{"formula": "Sc₂Hf₄O₁₁", "sg": "Amm2", "xc": "r²SCAN", "cell volume V (34 atoms) [Å³]": 372.3, "volume per atom [Å³]": 10.95}
{"formula": "B1 ytterbium monoarsenide", "xc": "r2SCAN0", "cell volume V (8 atoms) [Å³]": 198.8}
{"formula": "manganese distannide", "sg": "I4/mcm", "xc": "GGA-PBEsol", "cell volume V (12 atoms) [Å³]": 224.8}
{"formula": "Ba₂RuN₂", "sg": "I4/mmm", "xc": "GGA-PBEsol", "cell volume V [Å³]": 219.8, "number of formula units Z": 2, "volume per atom [Å³]": 21.98}
{"formula": "TlSrWNbO₆", "sg": "F4̄3m", "xc": "SevenNet-l3i5 (machine-learned potential)", "cell volume V (40 atoms) [Å³]": 554.9}
{"formula": "BaSrBi₂O₅", "sg": "Pnma", "xc": "r²SCAN", "cell volume V (36 atoms) [Å³]": 741.6}
{"formula": "Sr₃CaPt₂Pd", "sg": "R3m", "xc": "PET-OMat-S (machine-learned potential)", "cell volume V (hexagonal axes, Z = 3) [Å³]": 587.7}
{"formula": "orthorhombic TiNiSi", "sg": "Pnma", "xc": "r²SCAN", "cell volume V (Z = 4) [Å³]": 155.5}
{"formula": "delafossite GaCuO₂", "sg": "R3̄m", "xc": "r²SCAN", "cell volume V (hexagonal axes, 12 atoms) [Å³]": 130.6}
{"formula": "Cu₂ZrWO₆", "sg": "R3̄", "xc": "PET-MAD-S 1.6 (machine-learned potential)", "cell volume V (hexagonal axes, Z = 3) [Å³]": 336.1}
{"formula": "CaAu₂SiS₄", "sg": "I222", "xc": "PET-OMAD-S (machine-learned potential)", "cell volume V (Z = 2) [Å³]": 353.7}
{"formula": "RuPt₃", "sg": "R3̄m", "xc": "r²SCAN", "cell volume V (hexagonal axes) [Å³]": 356.2, "number of atoms in the cell": 24}